Calculated properties

Crystal  Symmetry  Method  Result
In₂AlGaP₃As  No. 6  MACE-MPA-0+D3(BJ) (machine-learned potential)  unit cell volume 377.1 Å³; number of atoms in the cell 16
Ag₁₆Hg₈Ge₇RuS₃₂  No. 1  r2SCAN meta-GGA  unit cell volume 1480 Å³; number of atoms in the cell 64
SrTaF₇ (strontium tantalum fluoride)  No. 11  r²SCAN+D3(BJ)-ATM  unit cell volume 233.5 Å³; number of formula units Z 2
Bi₂Se₂Te  No. 71  rev-vdW-DF2  unit cell volume 335.3 Å³; number of formula units Z 2
LaAl₁₂O₁₉ (lanthanum aluminum oxide)  No. 186  r2SCAN meta-GGA  unit cell volume (64 atoms) 598.4 Å³; volume per atom 9.350 Å³
TiRu₄Al₃ intermetallic  No. 123  r2SCAN meta-GGA  unit cell volume 108.6 Å³; number of formula units Z 1; volume per atom 13.57 Å³
chalcopyrite CdGeAs₂  No. 122  DFT (PBEsol)  unit cell volume 401.1 Å³; number of atoms in the cell 16; volume per atom 25.07 Å³
PbGe₁₅ (lead germanide)  No. 156  DFT (PBEsol)  unit cell volume (Z = 1) 380.7 Å³; volume per atom 23.80 Å³
Ag₂InGaO₄ (silver indium gallium oxide)  No. 10  r2SCAN meta-GGA  unit cell volume (8 atoms) 106.5 Å³
Ni₂Pd₃Te₅Se₅  No. 29  r²SCAN+rVV10  unit cell volume (Z = 4) 1262 Å³
MnAl₂VSe₅ (manganese aluminum vanadium selenide)  No. 156  r2SCAN meta-GGA  unit cell volume (Z = 1) 208.4 Å³
Zr3TiAs4  P3m1  SevenNet-l3i5 (machine-learned potential)  unit cell volume 159.6 Å³; number of formula units Z 1
HfBr₂F  No. 12  r²SCAN+rVV10  unit cell volume 395.8 Å³; number of atoms in the cell 16
SrMnAl₁₁ intermetallic  No. 12  r2SCAN meta-GGA  unit cell volume (26 atoms) 454.5 Å³; volume per atom 17.48 Å³
Sc₂NiPdP₂ (scandium nickel palladium phosphide)  No. 31  r2SCAN meta-GGA  unit cell volume (12 atoms) 178.2 Å³
CaCoNiAs2  I-4m2  DFT (PBEsol)  unit cell volume 159.3 Å³; number of atoms in the cell 10; volume per atom 15.93 Å³
Cd₃Pd₃Zn₂ intermetallic  No. 71  DFT (PBEsol)  unit cell volume (Z = 2) 254.2 Å³
Ti₁₅VO₂₄ (titanium vanadium oxide)  No. 1  r2SCAN meta-GGA  unit cell volume 412.0 Å³; number of atoms in the cell 40
MgZn₆Te₇ (magnesium zinc telluride)  No. 160  r2SCAN meta-GGA  unit cell volume (hexagonal axes, 42 atoms) 1230 Å³
HfMo₂IrO₈ (hafnium molybdenum iridium oxide)  No. 12  PET-OMat-S (machine-learned potential)  unit cell volume (24 atoms) 286.2 Å³
FeCo₃ intermetallic  No. 47  PET-OMat-S (machine-learned potential)  unit cell volume (Z = 1) 44.31 Å³
LiCuSiS3  Cc  r²SCAN+rVV10  unit cell volume (Z = 4) 436.1 Å³; volume per atom 18.17 Å³
TiTa2NbO8  C222  SOGGA  unit cell volume 276.0 Å³; number of atoms in the cell 24; volume per atom 11.50 Å³
RbAuScTe₃ (rubidium gold scandium telluride)  No. 11  r²SCAN+rVV10  unit cell volume (Z = 2) 384.2 Å³
Zr₄Cu₃As₈ (zirconium copper arsenide)  No. 115  r2SCAN meta-GGA  unit cell volume 265.5 Å³; number of formula units Z 1
MgZn₃S₄ (magnesium zinc sulfide)  No. 221  DFT (PBEsol)  unit cell volume (8 atoms) 129.2 Å³
Hf₂RhGe (hafnium rhodium germanide)  No. 11  r2SCAN meta-GGA  unit cell volume 146.9 Å³; number of atoms in the cell 8
Ba₂ZrSnO₆ (barium zirconium tin oxide)  No. 225  MACE-MPA-0+D3(BJ) (machine-learned potential)  unit cell volume 589.4 Å³; number of atoms in the cell 40
LaNi4CuH6  P3m1  r2SCAN meta-GGA  unit cell volume (12 atoms) 104.5 Å³
Cs₃Sr₂Cl₇ (cesium strontium chloride)  No. 139  r²SCAN+rVV10  unit cell volume (24 atoms) 888.5 Å³
GeO  No. 198  DFT-LDA  unit cell volume (Z = 4) 108.8 Å³; volume per atom 13.60 Å³
Rh₂NiGa₃ intermetallic  No. 123  DFT (PBEsol)  unit cell volume 77.60 Å³; number of formula units Z 1